{"formula": "Ba2HgCdTe4 (barium mercury cadmium telluride)", "sg": "P21/m", "case": "temperature: 300, bands: hse06, carriers: electrons, doping: 19", "xc": "AMSET (r2SCAN's bands fitted to HSE06's, with spin-orbit coupling)", "n-type carrier mobility at room temperature computed with AMSET [cm²/Vs]": 36, "electron drift mobility along the second-best axis at room temperature from AMSET [cm²/Vs]": 14, "fraction of electron scattering due to polar phonons in the pure crystal at room temperature [%]": 98, "intrinsic electron–polar-phonon scattering rate at room temperature [per ps]": 145.4, "electron mobility at n = 10¹⁹ cm⁻³ and 300 K (AMSET) [cm²/Vs]": 76, "electron conductivity σn at room temperature (10¹⁹ electrons/cm³, AMSET) [S/cm]": 122}
{"formula": "lutetium oxyselenide", "sg": "P-3m1", "case": "temperature: 300, carriers: electrons, doping: 19", "xc": "AMSET in r2SCAN with spin-orbit coupling", "n-type carrier mobility at room temperature computed with AMSET [cm²/Vs]": 64, "AMSET-predicted Seebeck coefficient α at room temperature for 10¹⁹ cm⁻³ electron doping [μV/K]": -205, "n-type PF_max at room temperature calculated with AMSET [μW/(cm K²)]": 15.3}